Calculations on Bi4Ta6Nb12O13 (space group P4/mmm) (temperature: 1600) with PET-OMat, by classical dynamics yield a mean linear thermal expansion coefficient from 300 to 1600 K by molecular dynamics with a universal interatomic potential of 9.1 ×10⁻⁶ K⁻¹.